Simulation summary

ZnAl2SiP4 (P2221) by r²SCAN+rVV10 -> density 2.87 g/cm³, energy above competing phases 16 meV/atom, cohesive energy 4.07 eV/atom
WTaC2 (P63/mmc) by r2SCAN -> density 15.11 g/cm³, energy above competing phases 193 meV/atom, cohesive energy 8.03 eV/atom, states at Fermi level 0.44 per eV per atom
KSrI3 (Pnma) by r²SCAN+rVV10 -> density 3.87 g/cm³, energy above competing phases 15 meV/atom, cohesive energy 3.29 eV/atom
GdSc2Ge2 (I4/mmm) by r2SCAN -> density 5.86 g/cm³, cohesive energy 4.73 eV/atom, states at Fermi level 0.55 per eV per atom
palladium tetrafluoride (PdF4) (Cmmm) by r²SCAN+rVV10 -> density 5.21 g/cm³, energy above competing phases 96 meV/atom, cohesive energy 2.89 eV/atom
CuLi2N (P-3m1) by r²SCAN+rVV10 -> density 3.60 g/cm³, energy above competing phases 28 meV/atom, cohesive energy 3.39 eV/atom
V3Ta2B10 (P6/mmm) by PBE -> density 8.20 g/cm³, cohesive energy 7.03 eV/atom, states at Fermi level 0.39 per eV per atom
PdK6Te2 (Immm) by r²SCAN+rVV10 -> density 2.59 g/cm³, energy above competing phases 62 meV/atom, cohesive energy 2.41 eV/atom
CoK2I4 (P-421c) by r2SCAN -> density 3.17 g/cm³, energy above competing phases 15 meV/atom, cohesive energy 2.73 eV/atom
Nb3Ti3Hf2Ge2 (I-4m2) by r2SCAN -> density 8.64 g/cm³, energy above competing phases 65 meV/atom, cohesive energy 5.77 eV/atom, states at Fermi level 0.76 per eV per atom
Ir3V9Si4 (Pmm2) by r2SCAN -> density 9.25 g/cm³, cohesive energy 5.76 eV/atom, states at Fermi level 0.572 per eV per atom
spinel manganese gallate by r²SCAN+U -> density 5.68 g/cm³
cubic zirconium carbide, [110] axis strained uniaxially by +1.5% by PBEsol -> density 6.681 g/cm³, mean distance to the nearest neighbour 2.329 Å, shortest distance from Zr to its first shell of neighbours 2.329 Å, longest distance from Zr to its first shell of neighbours 2.347 Å, mean transverse strain -0.318 % [experiment: unstrained ZrC (Fm-3m): density = 6.51 g/cm³]
GdPd2Pt2 (Cmmm) by r2SCAN -> density 14.86 g/cm³, cohesive energy 5.48 eV/atom, states at Fermi level 0.63 per eV per atom
Na2ZrO6 (P31m) by r2SCAN -> density 3.19 g/cm³, cohesive energy 4.32 eV/atom
rock-salt ZrN (Fm-3m), +0.5% uniaxial strain along [110] by PBEsol -> density 7.394 g/cm³, mean distance to the nearest neighbour 2.275 Å, shortest distance from N to its first shell of neighbours 2.275 Å, longest distance from N to its first shell of neighbours 2.279 Å, mean transverse strain -0.149 % [experiment: unstrained ZrN (fcc, Fm-3m): density = 7.32 g/cm³]